Task: estimate the r²SCAN result for the Ca-Ir-In compound Ca₆Ir₂In (space group Immm).
Answer: mean Bader basin volume (Ca) 17.6 Å³, mean Bader basin volume (Ir) 46.5 Å³ and mean Bader basin volume (In) 55.4 Å³

Q: What does r2SCAN+U+rVV10 give for F₅MoOTl₂ (space group I4mm)?
A: The mean Bader basin volume (Tl) is 27.3 Å³, the mean Bader basin volume (Mo) is 9.2 Å³, the mean Bader basin volume (O) is 15.7 Å³ and the mean Bader basin volume (F) is 14.9 Å³.

Task: estimate the r²SCAN result for Nd3Pt2 (space group R-3).
Answer: mean Bader basin volume (Nd) 23.1 Å³ and mean Bader basin volume (Pt) 31.6 Å³

Task: estimate the r2SCAN+rVV10 result for ordered SrTe₀.₈S₀.₂ (space group I4/mmm).
Answer: mean Bader basin volume (Sr) 20.4 Å³, mean Bader basin volume (Te) 51.8 Å³ and mean Bader basin volume (S) 42.6 Å³

Task: estimate the r2SCAN+rVV10 result for Ag₂HfTe₃ (silver hafnium telluride) (space group C2/m).
Answer: mean Bader basin volume (Ag) 21.6 Å³, mean Bader basin volume (Hf) 15.1 Å³ and mean Bader basin volume (Te) 35.6 Å³

Q: What does r²SCAN give for the Ti-Nb-Au compound TiNbAu (space group P2₁/m)?
A: The mean Bader basin volume (Ti) is 11.6 Å³, the mean Bader basin volume (Nb) is 18.7 Å³ and the mean Bader basin volume (Au) is 21.5 Å³.

Task: estimate the r²SCAN result for K₂O₆PaTe (space group P4mm).
Answer: mean Bader basin volume (K) 17.8 Å³, mean Bader basin volume (Pa) 15.4 Å³, mean Bader basin volume (Te) 11.6 Å³ and mean Bader basin volume (O) 15.0 Å³

Q: What does r²SCAN give for Pd5Ga (space group C2/m)?
A: The mean Bader basin volume (Pd) is 15.4 Å³ and the mean Bader basin volume (Ga) is 11.5 Å³.